Computed values

Hg₂BeMgS₄ [I4̄2m]; r²SCAN; lowest optical phonon frequency at Γ (imaginary shown as negative) 41.25 cm-1; ⟨ε_∞⟩ 6.232; directionally averaged long-wavelength refractive index 2.496